Calculated properties

Within r2SCAN meta-GGA, AgAsS2 in No. 148 is found to have an energy above the ground-state hull of 0.0 meV per atom, a cohesion energy of 3.09 eV/atom and a ρ of 4.64 g/cc. Experimentally, it has a density of 4.77 g/cm³ (trechmannite, synthetic, X-ray density). CdCeK2O4 in No. 10 was studied in r2SCAN meta-GGA, where its energy above the ground-state hull equals 23 meV per atom, its cohesion energy equals 4.54 eV/atom and its ρ equals 5.08 g/cc.